First-principles data

Sr5Sb4 (Cmce) was studied in r²SCAN+rVV10, where its C44 equals 17.0 GPa, its C55 equals 26.1 GPa and its C66 equals 10.5 GPa.

Hg(ClO3)(OH) (Pbcm) was studied in r²SCAN+rVV10, where its C44 equals 4.9 GPa, its C55 equals 6.9 GPa and its C66 equals 13.5 GPa.

Within DFT (r2SCAN), SrGeTeO6 (P312) is found to have a C11 of 260 GPa, a C12 of 111 GPa, a C13 of 55.9 GPa, a C33 of 129 GPa, a C44 of 45.1 GPa and a C15 of -19.9 GPa.

Within DFT (r2SCAN), V4NiGa (Cmmm) is found to have a C44 of 99.3 GPa, a C55 of 66.6 GPa and a C66 of 85.6 GPa.

In2Te3 (C2/m) was studied in r²SCAN+rVV10, where its C46 equals 1.5 GPa.

Sr2Pd3O8 (C2/m) was studied in DFT (r2SCAN), where its C44 equals 49.1 GPa, its C55 equals 52.2 GPa, its C66 equals 21.1 GPa, its C15 equals -4.4 GPa, its C25 equals -3.2 GPa and its C35 equals -2.0 GPa.

Within DFT (r2SCAN), antiperovskite tetramanganese nitride (Pm-3m) is found to have a C11 of 284 GPa, a C12 of 61.8 GPa and a C44 of 80.2 GPa.

Within DFT (r2SCAN), niobium monophosphide (P-6m2) is found to have a C11 of 278 GPa, a C12 of 112 GPa, a C13 of 146 GPa, a C33 of 409 GPa and a C44 of 184 GPa.

Within DFT (r2SCAN), ThCr2Si2-type TlCo2Se2 (I4/mmm) is found to have a C11 of 92.3 GPa, a C12 of 28.7 GPa, a C13 of 27.3 GPa, a C33 of 62.4 GPa, a C44 of 17.1 GPa and a C66 of 27.8 GPa.

Within DFT (r2SCAN), CaY2Si3O10 (P-1) is found to have a C44 of 42.1 GPa, a C55 of 23.4 GPa, a C66 of 38.0 GPa, a C14 of -4.1 GPa, a C15 of 5.3 GPa and a C16 of -10.9 GPa.

MnGa (C2/m) was studied in DFT (r2SCAN), where its C11 equals 171 GPa, its C12 equals 44.2 GPa, its C13 equals 35.8 GPa, its C22 equals 169 GPa, its C23 equals 74.2 GPa and its C33 equals 192 GPa.

Within DFT (r2SCAN), Ti3Nb2Mo3 (Immm) is found to have a C44 of 59.5 GPa, a C55 of 11.4 GPa and a C66 of 34.2 GPa.

Within r²SCAN+rVV10, Sr5SnS6 (C2/m) is found to have a C46 of 14.5 GPa.

Within r²SCAN+rVV10, C16H14CuO6 (P2_1/c) is found to have a C46 of -2.1 GPa.

Within DFT (r2SCAN), Ba5In5Si (P-6m2) is found to have a C11 of 45.5 GPa, a C12 of 22.2 GPa, a C13 of 18.2 GPa, a C33 of 65.4 GPa and a C44 of 12.4 GPa.

Ca2Mg5Zn5 (Pmmm) was studied in DFT (r2SCAN), where its C11 equals 117 GPa, its C12 equals 19.0 GPa, its C13 equals 17.7 GPa, its C22 equals 91.0 GPa, its C23 equals 22.3 GPa and its C33 equals 87.3 GPa.